| compound | symmetry | method | average QTAIM atomic volume of Si [Å3] | average QTAIM atomic volume of O [Å3] |
|---|---|---|---|---|
| SiO₂ | P2₁2₁2₁ | r2SCAN | 2.7 | 19.0 |